## K2Te in Fm-3m
PBE results
cell volume: 552.6 Å³
number of formula units Z: 4

## PrNi2In in Pmma
PBEsol results
cell volume (Z = 2): 142.2 Å³

## LiHgSeI in Pmma
r2SCAN+rVV10 results
cell volume (16 atoms): 481.1 Å³

## RbYZnS3 in Cmcm
r2SCAN+rVV10 results
cell volume (24 atoms): 605.0 Å³

## Si2CGe in Pmn21
GFN1-xTB (tight binding) results
remark: doubtful: it relaxed to a cell whose proportions differ from the given one's by over 8%
cell volume (8 atoms): 130.2 Å³

## Cs2CaI4 in I4/mmm
PET-MAD-S 1.6 (machine-learned potential) results
cell volume: 725.1 Å³
number of formula units Z: 2

## La3CeNd2N6 in C2/m
r²SCAN results
cell volume (Z = 2): 421.2 Å³

## Au3VTe4 in P-43m
PET-MAD-S 1.6 (machine-learned potential) results
cell volume (8 atoms): 242.4 Å³

## tetragonal perovskite strontium hafnium oxide
SevenNet-0+D3(BJ) (machine-learned potential) results
cell volume: 273.6 Å³
number of formula units Z: 4

## Ba2IrO4 in I4/mmm
MACE-MPA-0 (machine-learned potential) results
cell volume (14 atoms): 223.6 Å³

## TlK4CuO2S in P4/mmm
HISS+SOC results
cell volume: 240.3 Å³
number of formula units Z: 1
volume per atom: 26.71 Å³

## RuNiSi4 in R-3m
PET-OMat-S (machine-learned potential) results
cell volume (hexagonal axes): 258.1 Å³
number of formula units Z: 3
volume per atom: 14.34 Å³

## RaVO3 in P63/mmc
r²SCAN results
cell volume (20 atoms): 272.2 Å³

## ZnCd2Hg3S3Te3 in Cm
r²SCAN results
cell volume: 703.3 Å³
number of formula units Z: 2

## Sr4SeTe3 in Cmmm
PBEsol results
cell volume: 551.2 Å³
number of formula units Z: 2

## TiSTe in P3m1
BEEF-vdW results
cell volume: 228.4 Å³
number of formula units Z: 3